* Pb2Ge3Si3 (space group #38): PBEsol V/N 25.5 Å³/atom
* CdNiF6 (space group #148), -1% strain applied along the [0001] axis: PET-OMat-S (machine-learned potential) V/N 13.2 Å³/atom
* Sn5Se4 (space group #14): r²SCAN+rVV10 V/N 28.8 Å³/atom
* In2Cu3Ni3 (space group #47): r2SCAN V/N 13.1 Å³/atom